Q: What does HSE06 hybrid DFT give for a fluorine atom occupying an oxygen lattice site paired with a silicon atom occupying a hafnium lattice site in ferroelectric orthorhombic HfO2?
A: The Eb (> 0 is attractive) for (F_{O}-Si_{Hf})⁺¹ from F_{O}⁺¹ + Si_{Hf}⁰ is 0.79 eV and the Eb (> 0 is attractive) for (F_{O}-Si_{Hf})⁻¹ from F_{O}⁺¹ + Si_{Hf}⁻² is 0.78 eV.

Task: estimate the HSE06 hybrid DFT result for a zinc atom occupying an aluminum lattice site paired with a copper interstitial defect in α-Al2O3 (remark: Zn_Al–Cu_i(+2) can rearrange into a lower defect; Zn_Al–Cu_i can rearrange into a lower defect).
Answer: Eb (> 0 is attractive) for EF at the VBM -0.03 eV